[PET-OMAD-S (machine-learned potential)] 1T-NbTe2 in P-3m1: unit cell volume (Z = 1) = 76.94 Å³
[DFT (r2SCAN)] MoMnRh2 in Pmma: conventional cell volume = 113.2 Å³, number of atoms in the cell = 8